DFT results

Formula & Space group & System & Theory & Lattice thermal conductivity along the a axis [W/m-K] & b-axis lattice thermal conductivity [W/m-K] & Lattice thermal conductivity along the c axis [W/m-K] \\
\hline
Nd2 S5 Sn1 & Pbam, #55 & at T = 300 K & r²SCAN & 1.9 & 2.5 & 4.0 \\